First-principles data

Q: What does r²SCAN with HSE06 band edges give for the oxygen self-interstitial (O$_{i}$) in AsFHg$_{2}$O$_{4}$ in C2/c (chemical potentials set by the host's decomposition products)?
A: The charge-state +2 formation energy (E$_{F}$ at the VB maximum) is 1.29 eV, the charge-state +1 formation energy (E$_{F}$ at the VB maximum) is 1.45 eV, the charge-state 0 formation energy (E$_{F}$ at the VB maximum) is 2.42 eV, the charge-state -1 formation energy (E$_{F}$ at the VB maximum) is 4.15 eV and the charge-state -2 formation energy (E$_{F}$ at the VB maximum) is 5.88 eV.

Task: estimate the r2SCAN result for MgO$_{4}$Sc$_{2}$ in Fd$\bar{3}$m.
Answer: strongest IR peak position 332 cm⁻¹, intensity of the strongest IR band 4993 km/mol, sum of infrared (IR) band intensities 6264 km/mol and highest polar longitudinal optical phonon frequency 700 cm⁻¹

Task: estimate the r²SCAN+rVV10 result for the CdMg$_{2}$S$_{3}$(010) surface in Cc.
Answer: E$_{vac}$ − E$_{VBM}$ 6.64 eV

Q: What does r2SCAN give for AlSn$_{2}$Zr$_{6}$ in P$\bar{6}$2m?
A: The E$_{form}$ is -0.50 eV per atom.

Task: estimate the r2SCAN result for CuNiZn$_{2}$ in Fm$\bar{3}$m.
Answer: number of electrons in occupied 3d states per Ni atom 9.1, occupied Ni 3d band center relative to the Fermi level -1.69 eV, number of electrons in occupied 3d states per Cu atom 9.8, occupied Cu 3d band center relative to the Fermi level -3.45 eV, number of electrons in occupied 3d states per Zn atom 10 and occupied Zn 3d band center relative to the Fermi level -7.58 eV

Task: estimate the r2SCAN result for Mg$_{2}$Pt$_{9}$Ti in P4/mmm.
Answer: ρλ along the worst axis 12.2 ×10⁻¹⁶ Ω m²

Q: What does r2SCAN give for GeHg$_{2}$O$_{4}$ in Fddd?
A: The V$_{zz}$(Ge) is 1.43 ×10²¹ V/m², the abs(C$_{Q}$) for Ge is 6.77 MHz, the highest-frequency Ge NQR line is 1.10 MHz, the V$_{zz}$(O) is 10.4 ×10²¹ V/m² and the O quadrupolar asymmetry parameter η$_{Q}$ is 0.85.

Task: estimate the r²SCAN + SOC result for holes in AgCuGaInTe$_{4}$ in I$\bar{4}$ (remark: The undoped crystal's own electrons and holes change the coefficient by 10 μV/K or more up to 10¹⁸ per cm³ at 600 K and up to 10¹⁹ at 900 K, and the second set's often at heavier doping and lower temperature too. Those values, of which some even have their sign reversed, hang on the gap, and on giving electrons and holes the same relaxation time. r2SCAN usually makes a gap too narrow. HSE06 gives these bands a gap of 0.90 eV).
Answer: Seebeck coefficient (1e+18 cm⁻³ doping, 900 K) -39 uV/K, Seebeck coefficient (1e+19 cm⁻³ doping, 900 K) 367 uV/K, Seebeck coefficient (1e+20 cm⁻³ doping, 900 K) 226 uV/K and Seebeck coefficient (1e+21 cm⁻³ doping, 900 K) 94 uV/K

Q: What does PBEsol give for Zr2RhAu in P4/mmm?
A: The D(E) averaged from about 0.2 eV below to about 0.2 eV above E$_{F}$ is 0.949 states/eV per atom, the ⟨v$_{F}$⟩ is 4.757 10⁵ m/s, the Voigt–Reuss–Hill shear modulus is 31.85 GPa, the Hill-averaged Young's modulus is 89.39 GPa, the elastic stiffness coefficient c$_{11}$ is 185.6 GPa and the elastic stiffness coefficient c$_{12}$ is 109.1 GPa.

Q: What does r²SCAN+rVV10 give for Bi$_{2}$LaMg$_{2}$ in Cmcm?
A: The mean interband ε″ (800–2500 nm) is 23.

Q: What does r2SCAN give for SrPt3O4 in Pm-3n?
A: The ε$_{2}$ at 3 eV excluding the intraband (Drude) term is 7.7 and the ε$_{2}$ at 5 eV excluding the intraband (Drude) term is 3.8.

Task: estimate the HSE06 result for the hydrogen-nitrogen pair (H$_{i}$–N$_{O}$) in alpha-Al$_{2}$O$_{3}$.
Answer: complex binding energy (energy cost of separating the pair) for E$_{F}$ at midgap 2.36 eV, complex binding energy (energy cost of separating the pair) for E$_{F}$ at the CBM -0.42 eV and complex binding energy (energy cost of separating the pair) for neutral pair from neutral constituents 5.48 eV

Task: estimate the r2SCAN result for K$_{2}$O$_{19}$Si$_{8}$Zn$_{2}$ in C2.
Answer: C$_{44}$ 33.2 GPa, C$_{55}$ 39.1 GPa, C$_{66}$ 41.7 GPa, C$_{15}$ -12.3 GPa, C$_{25}$ 3.4 GPa and C$_{35}$ -15.4 GPa

Q: What does DSH give for AlSb in F-43m?
A: The calculated largest spacing between adjacent energy levels near the Fermi level is 1.866 eV and the calculated energy of the lowest unoccupied state relative to the highest occupied state is 1.866 eV.
When it is measured, the band gap is 1.65 eV (indirect).

Task: estimate the r²SCAN with HSE06 band edges result for InAlAs$_{2}$(001) contacted by AuCu (remark: this method failed its lab check).
Answer: n-SBH 0.67 eV and p-SBH 0.69 eV

Q: What does r2SCAN give for Fe$_{7}$Ge$_{6}$Ti$_{4}$ in Im$\bar{3}$m?
A: The ε$_{2}$ at 0.5 eV excluding the intraband (Drude) term is 63, the ε$_{2}$ at 0.75 eV excluding the intraband (Drude) term is 51, the ε$_{2}$ at 1 eV excluding the intraband (Drude) term is 38, the ε$_{2}$ at 1.25 eV excluding the intraband (Drude) term is 32, the ε$_{2}$ at 1.5 eV excluding the intraband (Drude) term is 25 and the ε$_{2}$ at 2 eV excluding the intraband (Drude) term is 21.

Task: estimate the r2SCAN result for Ag$_{2}$Be$_{2}$F$_{7}$Rb in R32.
Answer: m$_{e}$* (∥ ab) 0.75 m_e and electron effective mass along the c axis 1.7 m_e

Q: What does PET-OMAD-S (machine-learned potential) give for AgAlZrSe4 in I-4?
A: The lowest ω$_{opt}$(Γ) (< 0 if imaginary) is 29.49 cm⁻¹.

Task: estimate the r2SCAN result for Yb2Fe12P7 in P-6.
Answer: DOS(E$_{F}$) 0.58 per eV per atom

Q: What does r²SCAN + SOC give for AsAuSe in Pca2$_{1}$ (remark: The undoped crystal's own electrons and holes change the coefficient by 10 μV/K or more up to 10¹⁹ per cm³ at 600 K and up to 10¹⁹ at 900 K, and the second set's often at heavier doping and lower temperature too. Those values, of which some even have their sign reversed, hang on the gap, and on giving electrons and holes the same relaxation time. r2SCAN usually makes a gap too narrow. HSE06 gives these bands a gap of 0.71 eV)?
A: The relaxation-time-normalized electrical conductivity of the undoped crystal parallel to the c axis at 300 K is 0.00070 ×10¹⁸ per Ω m s, the relaxation-time-normalized electrical conductivity of the undoped crystal parallel to the c axis at 600 K is 0.14 ×10¹⁸ per Ω m s and the relaxation-time-normalized electrical conductivity of the undoped crystal parallel to the c axis at 900 K is 0.94 ×10¹⁸ per Ω m s.

Q: What does r2SCAN give for In$_{8}$La$_{2}$Pt in P4/mmm?
A: The real relative permittivity (n² − k²) at 633 nm is -11 and the imaginary part of the relative permittivity at 633 nm is 27.

Q: What does r2SCAN give for H$_{8}$MnN$_{4}$Na$_{2}$ in P2$_{1}$/c?
A: The E$_{form}$ is -0.40 eV per atom.

Task: estimate the r²SCAN with HSE06 band edges result for interstitial N in Sr2O(CN2) in R-3m (in the growth that favours it most).
Answer: charge-state +1 formation energy (E$_{F}$ at the VB maximum) 2.64 eV, charge-state 0 formation energy (E$_{F}$ at the VB maximum) 4.16 eV, charge-state -1 formation energy (E$_{F}$ at the VB maximum) 6.33 eV and charge-state -2 formation energy (E$_{F}$ at the VB maximum) 11.29 eV

Q: What does r²SCAN+rVV10 give for amorphous Ge$_{11}$Sb$_{43}$Te$_{21}$Se$_{25}$ (at.%) (remark: a learned potential made the glass; this method failed its lab check; its conductivities tend to be low)?
A: The Allen-Feldman thermal conductivity at 300 K is 0.158 W/(m K) and the thermal diffusivity a (T = 300 K) is 0.125 mm²/s.